DFT results

ErH6B (space group P-3) by r²SCAN+rVV10 (remark: 4f moments left out) => total magnetic moment per formula unit 0.00 μB
Fe2MnV3 (space group P4/mmm) by r²SCAN => net moment per formula unit 1.87 μB